Computed values

compound & space group & case & theory & midgap formation energy [eV] \\
\hline
zinc beryllium telluride ZnBe$_{3}$Te$_{4}$ & P$\bar{4}$3m, No. 215 & F$_{Te}$ defect, in the growth that favours it most & r2SCAN with HSE06 band edges & 2.89 \\